First-principles data

According to PBEsol+DMFT, TiNbCo16 (No. 12) has a Sommerfeld coefficient γ of 207.7 mJ/(mol K²). At the PBEsol+DMFT level, Co4Cu3 (I4/mmm) shows a Sommerfeld coefficient γ of 98.91 mJ/(mol K²). According to PBEsol+DMFT, Ni2In3 (P-3m1) has a Sommerfeld coefficient γ of 4.590 mJ/(mol K²). According to PBEsol+DMFT, AuNi2InSn4 (No. 164) has a Sommerfeld coefficient γ of 8.368 mJ/(mol K²). At the PBEsol+DMFT level, ZrPd2P2 (No. 164) shows a Sommerfeld coefficient γ of 8.170 mJ/(mol K²). According to PBEsol+DMFT, MoWRh6 (P-6m2) has a Sommerfeld coefficient γ of 17.560 mJ/(mol K²). At the PBEsol+DMFT level, BaSrCu3O5 (No. 6) shows a Sommerfeld coefficient γ of 11.14 mJ/(mol K²). At the PBEsol+DMFT level, a (0001) film of Li2NiO2 (about 10 Å thick, with Ag for the outermost Li) shows a Sommerfeld coefficient γ of 14.840 mJ/(mol K²). At the PBEsol+DMFT level, ordered ZrHf0.5Ti1.5O (No. 44) shows a Sommerfeld coefficient γ of 6.344 mJ/(mol K²). At the PBEsol+DMFT level, ZrNbSe2Te2 (No. 164) (using the ZrTiSe2Te2 cell parameters) shows a Sommerfeld coefficient γ of 12.426 mJ/(mol K²). At the PBEsol+DMFT level, the (10-10) surface of Mg2RuGa (P63/mmc) (3.7 Å film) shows a Sommerfeld coefficient γ of 4.344 mJ/(mol K²). According to PBEsol+DMFT, NbFeCoSi (No. 216) has a Sommerfeld coefficient γ of 33.420 mJ/(mol K²).